According to r2SCAN+rVV10 with HSE06 band edges, cubic SrZrO3 (110) covered by orthorhombic P2O5 (100) has a valence-band offset (P2O5 minus SrZrO3) of -2.39 eV and a conduction-band offset (P2O5 minus SrZrO3) of 0.37 eV.

At the hybrid DFT (HSE06) level, F-43m InAs(100) on P-4m2 InGaAs2(001) [zincblende (100)], fit 4 (remark: not checked against measurements) shows a valence-band offset (InAs minus InGaAs2) of -0.05 eV and a conduction-band offset (InAs minus InGaAs2) of -0.35 eV.

At the r2SCAN+rVV10 with HSE06 band edges level, cubic SiGe (110) covered by cubic RbCaF3 (110) shows a valence-band offset (RbCaF3 minus SiGe) of -6.23 eV and a conduction-band offset (RbCaF3 minus SiGe) of 1.48 eV.

At the r2SCAN+rVV10 with HSE06 band edges level, hexagonal MoSe2 (0001) covered by tetragonal La2Pd2O5 (100) shows a valence-band offset (La2Pd2O5 minus MoSe2) of -0.415 eV and a conduction-band offset (La2Pd2O5 minus MoSe2) of 1.04 eV.

At the r2SCAN+rVV10 with HSE06 band edges level, orthorhombic Ta3N5 (110) covered by orthorhombic BaI2 (100) shows a valence-band offset (BaI2 minus Ta3N5) of -0.580 eV and a conduction-band offset (BaI2 minus Ta3N5) of 1.08 eV.

At the r2SCAN+rVV10 with HSE06 band edges level, Fd-3m CoAl2O4(100) on R-3m CuCrO2(1-102) shows a valence-band offset (CoAl2O4 minus CuCrO2) of -0.24 eV and a conduction-band offset (CoAl2O4 minus CuCrO2) of 1.59 eV.

At the r2SCAN+rVV10 with HSE06 band edges level, tetragonal LaCuOS (001) covered by cubic CaS (100), lattice match 3 shows a valence-band offset (CaS minus LaCuOS) of -1.43 eV and a conduction-band offset (CaS minus LaCuOS) of -0.886 eV.

At the r2SCAN+rVV10 with HSE06 band edges level, cubic Cu3NbSe4 (110) covered by spinel ZnCr2O4 (110) shows a valence-band offset (ZnCr2O4 minus Cu3NbSe4) of -1.38 eV and a conduction-band offset (ZnCr2O4 minus Cu3NbSe4) of 0.73 eV.

According to r2SCAN+rVV10 with HSE06 band edges, monoclinic As2Se3 (010) covered by tetragonal AuI (001) has a valence-band offset (AuI minus As2Se3) of 0.430 eV and a conduction-band offset (AuI minus As2Se3) of 0.567 eV.

According to r2SCAN+rVV10 with HSE06 band edges, P63mc GaN(11-20) on R-3c NaNO3(10-11) has a valence-band offset (GaN minus NaNO3) of 2.23 eV and a conduction-band offset (GaN minus NaNO3) of 0.299 eV.

At the r2SCAN+rVV10 with HSE06 band edges level, PbFCl-type BaHBr (001) covered by cubic SrSe (100) shows a valence-band offset (SrSe minus BaHBr) of 0.624 eV and a conduction-band offset (SrSe minus BaHBr) of -0.516 eV.

At the r2SCAN+rVV10 with HSE06 band edges level, orthorhombic LaOS (110) covered by trigonal CaZn2P2 (0001) shows a valence-band offset (CaZn2P2 minus LaOS) of -0.154 eV and a conduction-band offset (CaZn2P2 minus LaOS) of -1.17 eV.